First-principles data

## Ca4H7F (P-43m, cubic)
PBEsol+D3 results
electron effective mass: 0.50 m₀